First-principles data

We ran r2SCAN+D4 on BiSbO₃ (#62) and found that its total magnetic moment is 0.00 μB/formula unit.
We ran r2SCAN+rVV10 on CaY₂Bi₂Te₃ (#129) and found that its total magnetic moment is 0.00 μB/formula unit.
When CdZn₂As₂ (#142) is calculated with r2SCAN+rVV10, the total magnetic moment is 0.00 μB/formula unit.
When Ca₁₆Zr₁₅SnO₄₈ (#2) is calculated with r2SCAN0, the total magnetic moment is 0.00 μB/formula unit.
We ran DFT-r2SCAN on C15 CaIr2 (Fd-3m) and found that its total magnetic moment is 0.4 μB/formula unit.
We ran DFT-r2SCAN on Na₂Li₂SnO₄ (#63) and found that its total magnetic moment is 0.00 μB/formula unit.
We ran r2SCAN+rVV10 on KBaTa2S6 (P-6m2) and found that its total magnetic moment is 0.00 μB/formula unit.
When LiGe2VO6 (P21/c) is calculated with DFT-r2SCAN, the total magnetic moment is 0.00 μB/formula unit.
When AcAs (#225) is calculated with r2SCAN+rVV10, the total magnetic moment is 0.00 μB/formula unit.
We ran r2SCAN+rVV10 on Co3IrGe3Sb6Se3 (R3) and found that its total magnetic moment is 0.00 μB/formula unit.
When LiBiTe₂ (#186) is calculated with r2SCAN+rVV10, the total magnetic moment is 0.00 μB/formula unit.
When GdCo₂B₂ (#139) is calculated with DFT-PBEsol, the total magnetic moment is 7.01 μB/formula unit.
We ran DFT-HSE06 on Cd15Ga16SnO16N16 (P1) and found that its total magnetic moment is 0.00 μB/formula unit.
We ran r2SCAN+rVV10 on TlMnNbTe₃ (#11) and found that its total magnetic moment is 0.00 μB/formula unit.
When BaVTeO₆ (#163) is calculated with DFT-r2SCAN, the total magnetic moment is 0.00 μB/formula unit.
When VFe₃ (#221) is calculated with DFT-r2SCAN (remark: doubtful; another spin order may be lower), the total magnetic moment is 4.77 μB/formula unit.
We ran DFT-PBE on Cu₂ZnSiO₄ (#164) and found that its total magnetic moment is 0.30 μB/formula unit.
We ran DFT-HSE06 on ErFeC2 (Amm2) (remark: other calculations of this phase find no net moment) and found that its total magnetic moment is 5.30 μB/formula unit.
We ran DFT-HSE06 on Rh₂Co₄AlGa₅ (#139) (remark: another spin order may be lower) and found that its total magnetic moment is 4.24 μB/formula unit.
We ran r2SCAN+U on Cu₂NiSiO₅ (#15) (remark: the magnetic order is undecided) and found that its total magnetic moment is 0.00 μB/formula unit.
We ran r2SCAN+U+rVV10 on MgCoO2 (P21/m) and found that its total magnetic moment is 0.00 μB/formula unit.
We ran r2SCAN+U on RbFeF₃ (#15) (remark: the magnetic order is undecided) and found that its total magnetic moment is 4.0 μB/formula unit.
We ran DFT-r2SCAN on HfIr₂Zn (#225) and found that its total magnetic moment is 0.00 μB/formula unit.
We ran PBEsol+U on HfVO4 (P21) (remark: another spin order may be lower) and found that its total magnetic moment is 1.00 μB/formula unit.
We ran DFT-r2SCAN on TiNi₁₄Si (#12) and found that its total magnetic moment is 6.12 μB/formula unit.
We ran DFT-PBEsol on Be₃MnAu₃Li (#146) and found that its total magnetic moment is 0.00 μB/formula unit.
We ran DFT-r2SCAN on Sr8Y3Cu8Nb4SiO32 (P1) and found that its total magnetic moment is 0.19 μB/formula unit.
We ran DFT-r2SCAN on SnGe3 (P-4m2) and found that its total magnetic moment is 0.00 μB/formula unit.
When Fe₂Co₃Pt (#99) is calculated with DFT-PBEsol (remark: doubtful: it relaxed to a cell whose proportions differ from the given one's by over 8%; another spin order may be lower), the total magnetic moment is 10.82 μB/formula unit.
When Na₂Mn₂Ga₂O₇ (#164) is calculated with PBE+U (remark: another spin order may be lower), the total magnetic moment is 8.00 μB/formula unit.
When Mn₂Al₅ (#194) is calculated with DFT-r2SCAN, the total magnetic moment is 0.00 μB/formula unit.
We ran DFT-r2SCAN on MnFe₂Ni₃ (#10) (remark: another spin order may be lower) and found that its total magnetic moment is 11.40 μB/formula unit.